DFT results

Pd6SbZr in P4/mmm, No. 123, Sb-121 Mossbauer data by DFT-r2SCAN => δ_IS (Sb, rel. to InSb) 1.11 mm/s, eQV_zz(Sb) -0.87 mm/s, electric field gradient V_zz at Sb 1.98 ×10²¹ V/m², asymmetry parameter of the electric field gradient at Sb 0.00
AlAuGeSe4 in I-4, No. 82, at the lattice parameters of AuAlSiSe4 by DFT-r2SCAN => B_0 47 GPa
SbP8 in P-1 by r²SCAN+rVV10 => B_0 32 GPa
Cu2EuS4Si in I-42m, No. 121 by DFT-r2SCAN => electric field gradient V_zz at Eu 6.64 ×10²¹ V/m², asymmetry parameter of the electric field gradient at Eu 0.00, magnitude of the Eu quadrupole coupling constant 145 MHz, Eu NQR frequency ν_NQR (highest line) 43.5 MHz, electric field gradient V_zz at Cu 5.25 ×10²¹ V/m², asymmetry parameter of the electric field gradient at Cu 0.00
GeMn2Sr in Cmcm, No. 63 by DFT-r2SCAN => enthalpy of formation -0.25 eV per atom
Li2PbPuS4 in P2/m, No. 10 by DFT-r2SCAN => Pu-site μ_spin magnitude (incl. SOC) 3.88 Bohr magnetons
GePd5 in Cmmm, No. 65 by DFT-r2SCAN => ε′(633 nm) -8.9, imaginary dielectric function ε_2(633 nm) 19
AgAuMgZr in F-43m, No. 216 by DFT-r2SCAN => computed E_g 0.00 eV